At the r2SCAN level, LaCuAsP (Imm2) shows a ΔEf of -0.95 eV per atom.
At the r2SCAN level, tetragonal Ba2MgZn3Ga4 (P-4m2) shows an average QTAIM atomic volume of Ba of 26.7 Å³, an average QTAIM atomic volume of Mg of 8.1 Å³, an average QTAIM atomic volume of Zn of 20.8 Å³ and an average QTAIM atomic volume of Ga of 26.1 Å³.
At the BLYP level, the (010) surface of double perovskite Sr2InReO6 (slab thickness = 8.6 Å) (remark: doubtful: it includes the strain energy of another functional's geometry) shows a specific surface energy of 0.99 J/m2.
At the r²SCAN with HSE06 band edges level, Pm on Y's site in rock-salt YN (Fm-3m) (in the growth that favours it most) shows a formation energy in the 0 charge state with the Fermi level at the valence band maximum of 0.16 eV.